DFT results

At the GGA-PBEsol level, Rb2TlTb3S6 [C2/m] (remark: another spin order may be lower) shows a net magnetic moment per formula unit of 18.0 μB.
At the HSEsol level, tetragonal yttrium pyrogermanate shows a total spin moment per formula unit of 0.00 μB.
At the PBEsol+SOC level, PuSn3 [Pm-3m] (remark: not the ground state) shows a net magnetic moment per formula unit of 4.77 μB.
According to r²SCAN, Mg2Al2Ta2O9 [P-3c1] has a magnetic moment of 0.00 μB per formula unit.
At the r2SCAN+SOC level, RuPd3Ge2Si2 [P4mm] (remark: another spin order may be lower) shows a net moment per formula unit of 0.56 μB.
According to r2SCAN+U, Sr3CoPtO6 [C2/c] has a magnetic moment per formula unit of 3.00 μB.
At the r²SCAN level, BiGa(BO3)2 [R-3] shows a total spin moment of 0.00 μB per formula unit.
At the r2SCAN+U level, CdI2-type VI2 [P-3m1] (remark: the magnetic order is undecided) shows a net magnetic moment per formula unit of 3.0 μB.
According to r2SCAN+rVV10, Au3NbTe4 [P-43m] has a total magnetic moment of 0.00 μB per formula unit.
According to r²SCAN, LuNiAl [P-62m] has a total spin moment per formula unit of 0.00 μB.
According to r2SCAN+U, Li5Fe3F12 [P1] (remark: the magnetic order is undecided) has a net moment of 5.0 μB per formula unit.
According to r²SCAN, SrTaN2 [P4/nmm] has a magnetic moment of 0.00 μB per formula unit.